First-principles data

Task: estimate the r²SCAN+rVV10 result for Ti–La–Al–O glass (18.8 at.% Ti, 13 at.% La, 4.3 at.% Al and 63.8 at.% O) (remark: a learned potential made the glass).
Answer: mass density (ρ) 4.88 g cm⁻³